Calculated properties

Crystal  Space group  Case  Method  Thermoelectric power at 300 K and a carrier density of 1e+18 cm⁻³ [μV/K]  Thermoelectric power at 300 K and a carrier density of 1e+19 cm⁻³ [μV/K]  Thermoelectric power at 300 K and a carrier density of 1e+20 cm⁻³ [μV/K]  Thermoelectric power at 300 K and a carrier density of 1e+21 cm⁻³ [μV/K]
Sr2Sc2O5  P4/mmm, No. 123  hole carriers  HSE06 + SOC  577  379  183  51